Calculations on RbK3SeTe4 (R3m, rhombohedral) with MACE-MPA-0 (machine-learned potential) yield a unit cell volume (hexagonal axes) of 1226 Å³ and a number of formula units Z of 3.
With DFT (PBEsol), we obtain for Hf3Zn2In (P4/mmm) a unit cell volume of 110.7 Å³, a number of atoms in the cell of 6 and a volume per atom of 18.45 Å³.
With DFT (r2SCAN), we obtain for Mn2NdSi2 (I4/mmm, tetragonal) a unit cell volume of 177.8 Å³ and a number of formula units Z of 2.
With WC, we obtain for Pt2Rb3KH4 (P-4m2, tetragonal) a unit cell volume (10 atoms) of 252.6 Å³.
With B1WC, we obtain for SnSi3 (Pmmn, orthorhombic) a unit cell volume of 183.3 Å³, a number of atoms in the cell of 8 and a volume per atom of 22.91 Å³.
With DFT (PBEsol), we obtain for Sn2Ni (Fm-3m, cubic) a unit cell volume (Z = 4) of 237.7 Å³.
Calculations on Mg2Pd3Si (R-3m) with SevenNet-l3i5 (machine-learned potential) yield a unit cell volume (hexagonal axes, 18 atoms) of 293.3 Å³.
With DFT (r2SCAN), we obtain for ThLiSi (I4/mmm, tetragonal) a unit cell volume (12 atoms) of 274.8 Å³ and a volume per atom of 22.90 Å³.
Calculations on K3OCl (P4/mbm, tetragonal) with hybrid DFT (HSE06) yield a unit cell volume (Z = 2) of 272.5 Å³.
Calculations on BiAgSCl2 (Cmcm, orthorhombic) with vdW-DF3-opt2 yield a unit cell volume of 476.6 Å³ and a number of atoms in the cell of 20.
Calculations on KInS2 (R-3m) with DFT (r2SCAN) yield a unit cell volume (hexagonal axes) of 288.2 Å³ and a number of formula units Z of 3.
With DFT (r2SCAN), we obtain for C40 tantalum disilicide a unit cell volume (9 atoms) of 129.7 Å³ and a volume per atom of 14.41 Å³.
With DFT (r2SCAN), we obtain for Ga3Re (P42/mnm, tetragonal) a unit cell volume of 294.2 Å³, a number of formula units Z of 4 and a volume per atom of 18.39 Å³.
With DFT (PBEsol), we obtain for Ta6BeGe2 (P-62m) a unit cell volume (9 atoms) of 142.8 Å³ and a volume per atom of 15.87 Å³.
With DFT (r2SCAN), we obtain for Si2TeS (P21/m, monoclinic) a unit cell volume of 188.9 Å³, a number of atoms in the cell of 8 and a volume per atom of 23.61 Å³.
Calculations on L10 PtCo (P4/mmm, tetragonal) with WC yield a unit cell volume (Z = 1) of 26.05 Å³.